Simulation summary

| formula | symmetry | functional | remark | result |
|---|---|---|---|---|
| tetragonal PdSi | P4/nmm | MACE-MPA-0 (machine-learned potential) | - | unit cell volume 56.42 Å³; number of formula units Z 2 |
| monoclinic TiZrPb$_{2}$O$_{6}$ | Pm | r²SCAN | - | unit cell volume (40 atoms) 549.2 Å³ |
| monoclinic CrP$_{3}$O$_{9}$ | Cc | HSE06 | - | unit cell volume 641.2 Å³; number of formula units Z 4; volume per atom 12.33 Å³ |
| monoclinic Ni$_{4}$PtCo$_{3}$ | Cm | EAM (force field) | - | unit cell volume 181.3 Å³; number of formula units Z 2 |
| rhombohedral GaAg$_{2}$Mg$_{4}$ | R$\bar{3}$m | r²SCAN | - | unit cell volume (hexagonal axes) 420.6 Å³; number of formula units Z 3 |
| Pd5SnTe2 | Pbam | r²SCAN | - | unit cell volume 296.2 Å³; number of atoms in the cell 16 |
| trigonal Mo$_{3}$NbS$_{7}$Se | P3m1 | GFN1-xTB (tight binding) | doubtful: it relaxed to a cell whose proportions differ from the given one's by over 8% | unit cell volume 210.8 Å³; number of formula units Z 1; volume per atom 17.57 Å³ |
| tetragonal CuPd$_{2}$Mg | I4/mmm | r²SCAN | - | unit cell volume 227.0 Å³; number of formula units Z 4 |
| tetragonal ZnPd$_{5}$S | P4/mmm | r²SCAN | - | unit cell volume 104.3 Å³; number of atoms in the cell 7 |
| rhombohedral Bi$_{4}$Ga$_{4}$HgTe | R3m | PBEsol | - | unit cell volume (hexagonal axes) 968.5 Å³; number of atoms in the cell 30 |
| Ni6SiC2F6 | P-31m | r²SCAN+rVV10 | - | unit cell volume (15 atoms) 153.8 Å³; volume per atom 10.26 Å³ |
| monoclinic FeSi$_{2}$O$_{6}$H | C2 | r²SCAN+U | - | unit cell volume 458.4 Å³; number of atoms in the cell 40 |
| AlInGaBSbAs3 | Pm | HSE06 | - | unit cell volume 183.5 Å³; number of formula units Z 1 |
| orthorhombic GeS | Pnma | rev-vdW-DF2 | - | unit cell volume (8 atoms) 166.8 Å³ |
| cubic VLi$_{3}$Te$_{4}$ | P$\bar{4}$3m | r²SCAN+SOC | - | unit cell volume 284.8 Å³; number of atoms in the cell 8 |
| tetragonal GaNb$_{2}$Sb$_{3}$ | P$\bar{4}$m2 | r²SCAN | - | unit cell volume (Z = 1) 122.7 Å³ |